Calculated properties

| Crystal | Symmetry | Method | Remark | Result |
|---|---|---|---|---|
| CaLa4Y4 | P-1 | r2SCAN | - | formation energy relative to the convex hull 55 meV atom⁻¹; E$_{coh}$ 3.76 eV per atom; total density of states (TDOS) at E$_F$ 0.98 per eV per atom; unrenormalized Sommerfeld coefficient γ$_0$ 20.70 mJ/(mol K²); ρ 4.80 g/cm³ |
| orthorhombic BaMg$_4$Ag | #51 | r2SCAN | - | formation energy relative to the convex hull 26 meV atom⁻¹; E$_{coh}$ 2.08 eV per atom; total density of states (TDOS) at E$_F$ 0.66 per eV per atom; unrenormalized Sommerfeld coefficient γ$_0$ 9.30 mJ/(mol K²); ρ 3.41 g/cm³ |
| tetragonal Pr$_5$B$_2$C$_5$ | #130 | r2SCAN | - | formation energy relative to the convex hull 9 meV atom⁻¹; total density of states (TDOS) at E$_F$ 0.32 per eV per atom; unrenormalized Sommerfeld coefficient γ$_0$ 9.1 mJ/(mol K²); ρ 6.24 g/cm³ |
| trigonal IrPd$_2$Sb$_6$ | #162 | r2SCAN | - | formation energy relative to the convex hull 107 meV atom⁻¹; E$_{coh}$ 3.68 eV per atom; total density of states (TDOS) at E$_F$ 0.40 per eV per atom; unrenormalized Sommerfeld coefficient γ$_0$ 8.46 mJ/(mol K²); ρ 8.91 g/cm³; ΔH$_f$ (incl. SOC) -0.278 eV per atom |
| monoclinic La$_2$Sc$_3$Rh$_2$ | #12 | r2SCAN | - | formation energy relative to the convex hull 68 meV atom⁻¹; E$_{coh}$ 4.96 eV per atom; total density of states (TDOS) at E$_F$ 0.97 per eV per atom; unrenormalized Sommerfeld coefficient γ$_0$ 16.03 mJ/(mol K²); ρ 6.00 g/cm³ |
| tetragonal La$_3$MgPd$_{12}$ | #123 | r2SCAN | - | formation energy relative to the convex hull 15 meV atom⁻¹; E$_{coh}$ 4.64 eV per atom; total density of states (TDOS) at E$_F$ 0.47 per eV per atom; unrenormalized Sommerfeld coefficient γ$_0$ 17.6 mJ/(mol K²); ρ 10.05 g/cm³ |
| hexagonal CaAuGa | #187 | r2SCAN | - | formation energy relative to the convex hull 30 meV atom⁻¹; E$_{coh}$ 3.53 eV per atom; total density of states (TDOS) at E$_F$ 0.42 per eV per atom; unrenormalized Sommerfeld coefficient γ$_0$ 2.94 mJ/(mol K²); ρ 7.78 g/cm³; ΔH$_f$ (incl. SOC) -0.762 eV per atom |
| monoclinic Gd$_4$B$_3$C$_4$ | #10 | r2SCAN | - | formation energy relative to the convex hull 5 meV atom⁻¹; E$_{coh}$ 6.44 eV per atom; total density of states (TDOS) at E$_F$ 0.16 per eV per atom; unrenormalized Sommerfeld coefficient γ$_0$ 4.3 mJ/(mol K²); ρ 7.43 g/cm³ |
| tetragonal YZrPd$_2$ | #123 | r2SCAN | - | formation energy relative to the convex hull 70 meV atom⁻¹; E$_{coh}$ 5.23 eV per atom; total density of states (TDOS) at E$_F$ 0.91 per eV per atom; unrenormalized Sommerfeld coefficient γ$_0$ 8.60 mJ/(mol K²); ρ 8.07 g/cm³ |
| Sc2As | Pnma | r2SCAN | - | formation energy relative to the convex hull 41 meV atom⁻¹; E$_{coh}$ 4.71 eV per atom; total density of states (TDOS) at E$_F$ 0.52 per eV per atom; unrenormalized Sommerfeld coefficient γ$_0$ 3.63 mJ/(mol K²); ρ 4.56 g/cm³ |
| orthorhombic YSc$_5$In$_2$ | #55 | r2SCAN | - | formation energy relative to the convex hull 33 meV atom⁻¹; E$_{coh}$ 3.98 eV per atom; total density of states (TDOS) at E$_F$ 0.68 per eV per atom; unrenormalized Sommerfeld coefficient γ$_0$ 12.88 mJ/(mol K²); ρ 4.67 g/cm³ |
| rhombohedral CuZn$_2$GaSe$_4$ | #160 | r2SCAN | - | formation energy relative to the convex hull 107 meV atom⁻¹; E$_{coh}$ 3.08 eV per atom; total density of states (TDOS) at E$_F$ 0.25 per eV per atom; unrenormalized Sommerfeld coefficient γ$_0$ 4.64 mJ/(mol K²); ρ 5.30 g/cm³ |
| MoCr4Ir | F-43m | r2SCAN | - | formation energy relative to the convex hull 268 meV atom⁻¹; E$_{coh}$ 4.30 eV per atom; total density of states (TDOS) at E$_F$ 0.91 per eV per atom; unrenormalized Sommerfeld coefficient γ$_0$ 12.78 mJ/(mol K²); ρ 10.98 g/cm³; ΔH$_f$ (incl. SOC) 0.150 eV per atom |
| Sr2Ga2Sn3 | Cmcm | r2SCAN | - | formation energy relative to the convex hull 116 meV atom⁻¹; E$_{coh}$ 3.16 eV per atom; total density of states (TDOS) at E$_F$ 0.43 per eV per atom; unrenormalized Sommerfeld coefficient γ$_0$ 7.07 mJ/(mol K²); ρ 5.57 g/cm³; ΔH$_f$ (incl. SOC) -0.444 eV per atom |
| monoclinic Ni$_2$RhSb | #12 | r2SCAN | - | formation energy relative to the convex hull 104 meV atom⁻¹; E$_{coh}$ 4.48 eV per atom; total density of states (TDOS) at E$_F$ 0.77 per eV per atom; unrenormalized Sommerfeld coefficient γ$_0$ 7.24 mJ/(mol K²); ρ 10.5 g/cm³; ΔH$_f$ (incl. SOC) -0.153 eV per atom |
| orthorhombic VMnP$_2$ | #26 | r2SCAN | - | formation energy relative to the convex hull 20 meV atom⁻¹; E$_{coh}$ 4.39 eV per atom; total density of states (TDOS) at E$_F$ 0.49 per eV per atom; unrenormalized Sommerfeld coefficient γ$_0$ 4.64 mJ/(mol K²); ρ 5.03 g/cm³ |
| monoclinic PtSn$_6$Sb | #12 | r2SCAN | - | formation energy relative to the convex hull 120 meV atom⁻¹; E$_{coh}$ 3.54 eV per atom; total density of states (TDOS) at E$_F$ 0.39 per eV per atom; unrenormalized Sommerfeld coefficient γ$_0$ 7.28 mJ/(mol K²); ρ 7.19 g/cm³; ΔH$_f$ (incl. SOC) -0.061 eV per atom |
| orthorhombic Fe$_2$RuRh$_5$ | #55 | r2SCAN | - | formation energy relative to the convex hull 75 meV atom⁻¹; E$_{coh}$ 5.40 eV per atom; total density of states (TDOS) at E$_F$ 0.91 per eV per atom; unrenormalized Sommerfeld coefficient γ$_0$ 17.12 mJ/(mol K²); ρ 11.25 g/cm³ |
| Ag₃F₁₂K₄Rb | Im-3, #204 | r2SCAN | - | formation energy relative to the convex hull 57 meV atom⁻¹; E$_{coh}$ 3.30 eV per atom; total density of states (TDOS) at E$_F$ 0.75 per eV per atom; unrenormalized Sommerfeld coefficient γ$_0$ 35.4 mJ/(mol K²); ρ 3.50 g/cm³ |
| ZrRhPtIn | F-43m | r2SCAN | - | formation energy relative to the convex hull 67 meV atom⁻¹; E$_{coh}$ 5.64 eV per atom; total density of states (TDOS) at E$_F$ 0.56 per eV per atom; unrenormalized Sommerfeld coefficient γ$_0$ 5.28 mJ/(mol K²); ρ 11.95 g/cm³; ΔH$_f$ (incl. SOC) -0.830 eV per atom |
| tetragonal Sr$_2$Au$_4$Zn$_3$Sn | #115 | r2SCAN | - | formation energy relative to the convex hull 27 meV atom⁻¹; E$_{coh}$ 3.06 eV per atom; total density of states (TDOS) at E$_F$ 0.35 per eV per atom; unrenormalized Sommerfeld coefficient γ$_0$ 8.2 mJ/(mol K²); ρ 9.60 g/cm³; ΔH$_f$ (incl. SOC) -0.574 eV per atom |
| monoclinic La$_{10}$GaSi$_5$ | #5 | r2SCAN | - | formation energy relative to the convex hull 0.0 meV atom⁻¹; E$_{coh}$ 4.75 eV per atom; total density of states (TDOS) at E$_F$ 0.78 per eV per atom; unrenormalized Sommerfeld coefficient γ$_0$ 29.4 mJ/(mol K²); ρ 5.78 g/cm³ |
| monoclinic Ba$_2$In$_3$Ge$_2$ | #12 | r2SCAN | - | formation energy relative to the convex hull 139 meV atom⁻¹; E$_{coh}$ 3.17 eV per atom; total density of states (TDOS) at E$_F$ 0.38 per eV per atom; unrenormalized Sommerfeld coefficient γ$_0$ 6.30 mJ/(mol K²); ρ 6.12 g/cm³ |
| SrCa6La | C2/m | r2SCAN | - | formation energy relative to the convex hull 45 meV atom⁻¹; E$_{coh}$ 2.24 eV per atom; total density of states (TDOS) at E$_F$ 0.90 per eV per atom; unrenormalized Sommerfeld coefficient γ$_0$ 16.96 mJ/(mol K²); ρ 2.17 g/cm³ |
| orthorhombic Ba$_3$Al$_2$Sn$_3$ | #63 | r2SCAN | - | formation energy relative to the convex hull 35 meV atom⁻¹; E$_{coh}$ 3.49 eV per atom; total density of states (TDOS) at E$_F$ 0.26 per eV per atom; unrenormalized Sommerfeld coefficient γ$_0$ 4.88 mJ/(mol K²); ρ 5.15 g/cm³; ΔH$_f$ (incl. SOC) -0.611 eV per atom |
| hexagonal Mg$_6$CoSn$_2$ | #189 | r2SCAN | - | formation energy relative to the convex hull 125 meV atom⁻¹; E$_{coh}$ 2.44 eV per atom; total density of states (TDOS) at E$_F$ 0.47 per eV per atom; unrenormalized Sommerfeld coefficient γ$_0$ 9.90 mJ/(mol K²); ρ 3.91 g/cm³; ΔH$_f$ (incl. SOC) -0.049 eV per atom |
| hexagonal Pd$_6$In$_2$P | #189 | r2SCAN | - | formation energy relative to the convex hull 47 meV atom⁻¹; E$_{coh}$ 4.19 eV per atom; total density of states (TDOS) at E$_F$ 0.33 per eV per atom; unrenormalized Sommerfeld coefficient γ$_0$ 6.93 mJ/(mol K²); ρ 10.37 g/cm³ |
| monoclinic Ti$_4$Nb$_2$Zn$_3$C$_3$ | #15 | r2SCAN | - | formation energy relative to the convex hull 65 meV atom⁻¹; E$_{coh}$ 5.48 eV per atom; total density of states (TDOS) at E$_F$ 0.46 per eV per atom; unrenormalized Sommerfeld coefficient γ$_0$ 13.0 mJ/(mol K²); ρ 6.13 g/cm³ |
| orthorhombic TbReB$_4$ | #55 | r2SCAN | 4f levels left out | formation energy relative to the convex hull 0.0 meV atom⁻¹; total density of states (TDOS) at E$_F$ 0.25 per eV per atom; unrenormalized Sommerfeld coefficient γ$_0$ 3.54 mJ/(mol K²); ρ 10.34 g/cm³; ΔH$_f$ (incl. SOC) -0.637 eV per atom |
| tetragonal Mg$_4$RhPt$_3$ | #139 | r2SCAN | - | formation energy relative to the convex hull 4 meV atom⁻¹; E$_{coh}$ 4.49 eV per atom; total density of states (TDOS) at E$_F$ 0.18 per eV per atom; unrenormalized Sommerfeld coefficient γ$_0$ 3.44 mJ/(mol K²); ρ 10.76 g/cm³; ΔH$_f$ (incl. SOC) -0.795 eV per atom |
| BaCuMnSe3 | Cmcm | r2SCAN | - | formation energy relative to the convex hull 48 meV atom⁻¹; E$_{coh}$ 3.94 eV per atom; total density of states (TDOS) at E$_F$ 0.49 per eV per atom; unrenormalized Sommerfeld coefficient γ$_0$ 6.90 mJ/(mol K²); ρ 5.83 g/cm³ |
| tetragonal La$_2$YAg | #99 | r2SCAN | - | formation energy relative to the convex hull 14 meV atom⁻¹; E$_{coh}$ 3.86 eV per atom; total density of states (TDOS) at E$_F$ 0.84 per eV per atom; unrenormalized Sommerfeld coefficient γ$_0$ 7.96 mJ/(mol K²); ρ 6.31 g/cm³ |